FeOF (Pmn21, No. 31) | r²SCAN+U | shear modulus of elasticity: 62.4 GPa | tensile modulus: 165 GPa | lateral contraction ratio ν: 0.32 | density ρ: 4.55 g/cm3 | K: 150 GPa | universal anisotropy index A^U: 1.0 [measured: FeOF (rutile, P42/mnm): density 4.56 g/cm³ (X-ray density, X-ray cell)]
Fe2Ni2Ga (R-3m) | r²SCAN | Fe-3d N(E_F) per eV per Fe atom: 0.75 | Ni-3d N(E_F) per eV per Ni atom: 0.99 | Ga-4s N(E_F) per eV per Ga atom: 0.048 | Ga-4p N(E_F) per eV per Ga atom: 0.33